Simulation summary

ScAsS2 (space group C2/c) was studied in HSE06 (remark: doubtful: it includes the strain energy of another functional's geometry), where its formation energy equals -1.06 eV/atom.
Within r2SCAN, GaMg2LaSi (space group I4mm) is found to have a formation energy of -0.51 eV/atom.
SiAs2Se7 (space group P2_1/c) was studied in r²SCAN+rVV10, where its formation energy equals -0.20 eV/atom.
RuTaSe4 (space group Pmn2_1) was studied in r²SCAN+rVV10, where its formation energy equals -0.72 eV/atom.
PaCr4C4 (space group I4/m) was studied in r2SCAN, where its formation energy equals -0.19 eV/atom.
VO5As (space group P4/n) was studied in r²SCAN+U, where its formation energy equals -1.82 eV/atom.
CoAlSi (space group P4/nmm) was studied in WC (remark: doubtful: it includes the strain energy of another functional's geometry), where its formation energy equals -0.50 eV/atom.
Within r2SCAN, TcV3B4 (space group Pmm2) is found to have a formation energy of -0.80 eV/atom.
Within PBEsol, CdNa2GeSe4 (space group I-42m) is found to have a formation energy of -0.69 eV/atom.
Within r2SCAN, AlPd4Ti (space group C2/m) is found to have a formation energy of -0.70 eV/atom.
Within r²SCAN+rVV10, Fr6OTe2 (space group P-3m1) is found to have a formation energy of -1.20 eV/atom.
V5Si3 (space group I4/mcm) was studied in BEEF-vdW, with its ensemble's spread, where its formation energy equals -0.58 eV/atom. When it is measured, the formation enthalpy is -395 kJ/mol.
Y2In4O9 (space group P63cm) was studied in r2SCAN, where its formation energy equals -2.48 eV/atom.
Within r²SCAN+U+rVV10, Co2Sb2O5 (space group P2_1/c) is found to have a formation energy of -1.31 eV/atom.
Co7Fe3 (space group P4/mmm) was studied in r²SCAN+rVV10, where its formation energy equals -0.13 eV/atom.
Within PET-OMat-S (machine-learned potential), MoV2Ti (space group Fm-3m) is found to have a formation energy of -0.01 eV/atom.